{"formula": "V4AlC3 MAX phase", "sg": "P63/mmc", "xc": "OFR2", "total magnetic moment [μB/formula unit]": 0.00}
{"formula": "β-N3U2", "xc": "HSEsol", "total spin moment [μB per formula unit]": 3.0}